Calculated properties

[vdW-DF-cx] CePt (Cmcm): Ce spin magnetic moment m_s = 0.49 Bohr magnetons